ZnO [F-43m]
functional: SevenNet-0 (machine-learned potential)
unit cell volume (8 atoms): 99.33 Å³

ZnCdGe2Sb4 [I-4]
functional: optPBE-vdW
unit cell volume: 505.4 Å³
number of formula units Z: 2
volume per atom: 31.59 Å³

CuP2 [P2_1/c]
functional: revPBE
unit-cell volume (Z = 4): 199.7 Å³

AlSc3O [P6_3/mmc]
functional: MS-PBEl
unit-cell volume (Z = 2): 176.4 Å³
volume per atom: 17.64 Å³

HfN [P6_3mc]
functional: vdW-DF-cx
unit cell volume: 57.96 Å³
number of atoms in the cell: 4

Zn3AuIr2Zr3 [P-62m]
functional: r²SCAN
cell volume: 155.6 Å³
number of atoms in the cell: 9
volume per atom: 17.29 Å³

K2SrZn2S4 [C2/m]
functional: HSE06
unit cell volume (18 atoms): 468.0 Å³

hawleyite (CdS)
functional: GGA-PBEsol
unit cell volume (8 atoms): 198.6 Å³

CdBeO2 [P-4m2]
functional: GGA-PBEsol
unit cell volume: 42.94 Å³
number of formula units Z: 1

ordered Mg0.6Zn0.4O [Immm]
functional: GGA-PBEsol
unit-cell volume (20 atoms): 190.1 Å³

PtCaO3 [P6_322]
functional: LAK
cell volume V: 140.4 Å³
number of formula units Z: 2
volume per atom: 14.04 Å³

ordered PtS0.75Se0.75Te0.5 [Cm]
functional: r2SCAN+D3(BJ)
unit cell volume (24 atoms): 504.0 Å³
volume per atom: 21.00 Å³

KMnCl3 [Pm-3m]
functional: HISS
unit-cell volume (Z = 1): 127.4 Å³

AsSbI6 [R3]
functional: PBE+D3(BJ)
unit cell volume (hexagonal axes, Z = 3): 918.4 Å³

HfAg2As2 [P-3m1]
functional: r2SCAN-L
cell volume V (5 atoms): 101.9 Å³
volume per atom: 20.37 Å³

Ni4SrC2 [Cmmm]
functional: r²SCAN
unit cell volume: 171.4 Å³
number of formula units Z: 2
volume per atom: 12.24 Å³

Co4RhNb [F-43m]
functional: GGA-PBEsol
volume of the unit cell: 286.9 Å³
number of formula units Z: 4

AlIn2Sc3 [P4/mmm]
functional: r²SCAN
unit cell volume: 127.7 Å³
number of formula units Z: 1

ordered Sn0.25Si0.75 [P-4m2]
functional: GFN1-xTB (tight binding)
unit-cell volume (4 atoms): 96.38 Å³
volume per atom: 24.10 Å³

Cr2Ga3Y3O12 [Ia-3d]
functional: r²SCAN
unit cell volume: 1853 Å³
number of formula units Z: 8

Al2Fe3 [I4_1/amd]
functional: revTPSS
cell volume (Z = 8): 470.0 Å³
volume per atom: 11.75 Å³

cristobalite-type PON [I2_12_12_1]
functional: HSE06
cell volume (Z = 4): 152.0 Å³

PtRu [P4/mmm]
functional: mBEEF
unit-cell volume: 27.76 Å³
number of formula units Z: 1

AlGa2YN4 [Pmm2]
functional: HSE06
volume of the unit cell (8 atoms): 100.1 Å³